At the DFT (r2SCAN) level, HfTi3N2 in Amm2 shows a theoretical E_gap with SO coupling of 0.00 eV.

According to DFT (r2SCAN), Sc2HfB6 in P6/mmm has a theoretical E_gap with SO coupling of 0.00 eV.

According to hybrid DFT (HSE06), a random alloy of SrGa2.5Al1.5O7 in C2/c has a theoretical E_gap with SO coupling of 4.75 eV and a theoretical bandgap bowing coefficient b of 0.25 eV.

At the r²SCAN+rVV10 level, hexagonal La-Al-Bi compound LaAlBi₂ in P6/mmm, #191 shows a theoretical E_gap with SO coupling of 0.00 eV.

At the DFT (r2SCAN) level, orthorhombic YTa₂N₄ (yttrium tantalum nitride) in Cmcm, #63 shows a theoretical E_gap with SO coupling of 0.00 eV.

According to r²SCAN+rVV10, monoclinic Tl₂PbPuSe₄ (thallium lead plutonium selenide) in P2/m, #10 has a theoretical E_gap with SO coupling of 0.00 eV.

At the DFT (r2SCAN) level, tetragonal Fe-Au-Al compound Fe₃AuAl₄ in P4/mmm, #123 shows a theoretical E_gap with SO coupling of 0.00 eV.

At the DFT (r2SCAN) level, hexagonal Ru-Ir compound Ru₄Ir₃ in P6₃/m, #176 shows a theoretical E_gap with SO coupling of 0.00 eV.

At the hybrid DFT (HSE06) level, a disordered solid solution of Ca₀.₅₁₄Ba₀.₄₈₆F₂ in Fm-3m, #225 shows a theoretical E_gap with SO coupling of 8.59 eV.

According to DFT (r2SCAN), MgCuAu4 in C2/m has a theoretical E_gap with SO coupling of 0.00 eV.